Computed values

AcMo(BO₃)₂ in R3̄ was studied in r2SCAN+U, where its m_e* in the ab plane equals 1.3 m0 and its electron mass parallel to the c-axis equals 1.8 m0.

C12H14O2S in P21 was studied in r2SCAN+rVV10, where its electron effective mass along b equals 1.1 m0 and its electron effective mass along a equals 6.0 m0.

Within r2SCAN+U, Ca₂Mo₃O₈ in P1̄ is found to have an electron effective mass m_e* (5° off the b-axis) of 8.5 m0 and an effective electron mass at 23° to the a direction of 40 m0.

Within r2SCAN+rVV10, RbBiMnTe₃ in P2₁/m is found to have an electron effective mass along b of 0.28 m0, an effective mass of electrons in the [101] direction of 0.60 m0 and an electron effective mass at 2° from [101̄] of 14 m0.

hexagonal lutetium oxide was studied in DFT-r2SCAN, where its m_e* in the ab plane equals 0.52 m0 and its electron mass parallel to the c-axis equals 0.34 m0.

hafnium(IV) nitride (Hf₃N₄) in R3̄m was studied in DFT-r2SCAN, where its m_e* in the ab plane equals 0.58 m0 and its electron mass parallel to the c-axis equals 0.79 m0.

CsMnP in P4/nmm was studied in r2SCAN+rVV10, where its m_e* in the ab plane equals 0.50 m0 and its electron mass parallel to the c-axis equals 1.2 m0.

Within DFT-r2SCAN, Ag₂Nb₄O₇(SeO₃)₄ in P1̄ is found to have an electron mass 12° off the c-axis of 0.74 m0, an electron effective mass at 25° from [111̄] of 1.8 m0 and an electron effective mass at 14° from the normal to the bc plane of 4.2 m0.

rhabdophane-type lanthanum phosphate was studied in DFT-r2SCAN, where its electron mass parallel to the c-axis equals 27 m0.

Within r2SCAN+rVV10, C19H14N2 in P-1 is found to have an effective electron mass at 8° to the a direction of 1.6 m0, a conduction-band effective mass at 20° from the normal to the (001) plane of 4.2 m0 and an electron effective mass at 17° from [011] of 18 m0.

Within DFT-r2SCAN, Cu₄TiS₄ in I4̄2m is found to have a m_e* in the ab plane of 1.6 m0 and an electron mass parallel to the c-axis of 0.94 m0.

Within r2SCAN+rVV10, GdPoI in Pmmn is found to have an electron effective mass along b of 0.96 m0, an electron effective mass along a of 1.4 m0 and an electron mass parallel to the c-axis of 2.1 m0.

KAg2PtF8 in P-1 was studied in DFT-r2SCAN, where its electron effective mass at 11° from [101] equals 47 m0.

K₂InSn₂Cl₇ in Imm2 was studied in r2SCAN+rVV10, where its electron effective mass along a equals 0.15 m0 and its electron mass parallel to the c-axis equals 1.4 m0.

Within r2SCAN+rVV10, RbYBe₂Br₈ in R3̄ is found to have a m_e* in the ab plane of 2.1 m0 and an electron mass parallel to the c-axis of 20 m0.

Sr₂ScAlO₅ in Ima2 was studied in DFT-r2SCAN, where its electron effective mass along a equals 0.48 m0, its electron effective mass along b equals 0.61 m0 and its electron mass parallel to the c-axis equals 0.64 m0.

RbC₂N₇O₆ in P1̄ was studied in DFT-r2SCAN, where its electron effective mass along a equals 9.2 m0 and its electron effective mass along b equals 14 m0.

Cs₃NdNb₂O₈ in P3̄m1 was studied in DFT-r2SCAN, where its m_e* in the ab plane equals 0.74 m0 and its electron mass parallel to the c-axis equals 2.0 m0.

Within r2SCAN+U, GdMoO₄ in I4₁/amd is found to have a m_e* in the ab plane of 7.7 m0 and an electron mass parallel to the c-axis of 1.4 m0.

BaSrMnSe₃ in Cmcm was studied in r2SCAN+rVV10, where its electron effective mass along a equals 0.42 m0, its electron effective mass along b equals 0.68 m0 and its electron mass parallel to the c-axis equals 0.80 m0.

aluminum phosphate (AlPO₄) in P6₂22 was studied in DFT-r2SCAN, where its m_e* in the ab plane equals 0.55 m0 and its electron mass parallel to the c-axis equals 0.54 m0.

Within r2SCAN+U, double perovskite YNMO is found to have an electron effective mass along b of 1.9 m0, an out-of-plane (⊥ ab) electron effective mass m* of 2.1 m0 and an electron effective mass along a of 4.1 m0.

C₁₄H₁₆CdCl₄N₂ in P2₁/c was studied in r2SCAN+rVV10, where its electron mass parallel to the c-axis equals 3.2 m0 and its electron effective mass along b equals 3.8 m0.

Within DFT-r2SCAN, Rb2KRhF6 in I4/m is found to have a m_e* in the ab plane of 6.4 m0 and an electron mass parallel to the c-axis of 2.6 m0.